BeCO$_3$·H$_2$O (space group P1) by r²SCAN+rVV10 => unit cell volume 67.84 Å³, number of formula units Z 1